Computed values

SevenNet-0 (machine-learned potential) predicts that Co4Pd5 (I4/mmm) has a unit cell volume of 248.0 Å³, a number of atoms in the cell of 18 and a volume per atom of 13.78 Å³. r2SCAN gives K₃Cu₂O₄ (Cmcm) a conventional cell volume (36 atoms) of 586.1 Å³.